Calculations on Zr2GeTe (R3m) with r2SCAN yield a luminous transmittance in daylight (10 nm film) of 27 %, a −ε1/ε2 at 633 nm of 0.00, an optical reflectance for 633 nm light of 46 %, an absolute reflectance anisotropy between polarizations at 633 nm of 5 points, an average interband ε2 from 800 to 2500 nm of 34.4 and a ⟨σ_abs⟩/V over the 700–1350 nm band for a small sphere in H₂O of 5.7 μm² per μm³.